| crystal | symmetry | theory | result |
|---|---|---|---|
| Cr$_3$Te$_2$Se$_2$ | #12 | r2SCAN meta-GGA | unit cell volume 319.9 Å³; number of atoms in the cell 14 |
| Ti$_5$S$_6$Te$_4$ | #156 | rev-vdW-DF2 | volume of the unit cell 331.9 Å³; number of formula units Z 1; volume per atom 22.12 Å³ |
| LiMnSi$_2$O$_6$ | #64 | r2SCAN+U | cell volume (40 atoms) 440.0 Å³ |
| YHoN$_2$ | #123 | PET-OMat-S (machine-learned potential) | cell volume V (Z = 1) 58.46 Å³ |